Computed values

Q: What does r2SCAN+D4 give for SbTe5 (P-3m1)?
A: The unit cell volume is 1191 Å³, the number of formula units Z is 6 and the volume per atom is 33.08 Å³.

Task: estimate the r2SCAN meta-GGA result for Zr2FeZn (Fm-3m).
Answer: volume of the unit cell (16 atoms) 283.0 Å³

Q: What does GGA-PBEsol give for AuPbAs (P3m1)?
A: The conventional cell volume is 70.80 Å³ and the number of atoms in the cell is 3.

Task: estimate the GGA-PBEsol result for CeNi2Si2 (I4/mmm).
Answer: conventional cell volume (Z = 2) 150.0 Å³

Task: estimate the PET-OMAD-S+D3(BJ) (machine-learned potential) result for MgCd2Zn3S6 (P3m1).
Answer: unit cell volume (12 atoms) 250.9 Å³ and volume per atom 20.91 Å³

Q: What does r2SCAN meta-GGA give for Au (Im-3m)?
A: The cell volume V (2 atoms) is 35.26 Å³.

Task: estimate the r2SCAN meta-GGA result for ScCuAl4 (Cmcm).
Answer: volume of the unit cell (Z = 4) 394.1 Å³

Task: estimate the r2SCAN meta-GGA result for Ti4VAl3 (Pmma).
Answer: cell volume V (Z = 2) 259.0 Å³ and volume per atom 16.19 Å³

Task: estimate the PET-OMat-S (machine-learned potential) result for B2 CaTl.
Answer: volume of the conventional unit cell 59.56 Å³, number of atoms in the cell 2 and volume per atom 29.78 Å³

Task: estimate the r2SCAN meta-GGA result for Re3Fe3Ga2 (Pmmm).
Answer: unit cell volume 108.2 Å³ and number of formula units Z 1

Q: What does GGA-PBEsol give for ordered In0.8Al0.2Sb (I-4m2)?
A: The conventional cell volume (20 atoms) is 670.9 Å³.

Q: What does GGA-PBEsol give for MoCo8Ni (P3m1)?
A: The unit cell volume (Z = 1) is 109.3 Å³ and the volume per atom is 10.93 Å³.